DFT results

| compound | space group | theory | plasma frequency ωp [eV] | rms electron group velocity at EF [×10⁵ m/s] | bulk resistivity × electron mean free path [×10⁻¹⁶ Ω m²] | lowest plasma frequency ωp [eV] | largest principal plasma frequency [eV] | resistivity × MFP along the best axis [×10⁻¹⁶ Ω m²] |
|---|---|---|---|---|---|---|---|---|
| CoPtSn4 | R-3m | r2SCAN | 4.91 | 8.74 | 18.5 | 4.71 | 5.00 | 17.9 |
| La2Pd3ZnGa4 | P-4m2 | r2SCAN | 4.31 | 4.48 | 12.9 | 3.15 | 4.79 | 10.4 |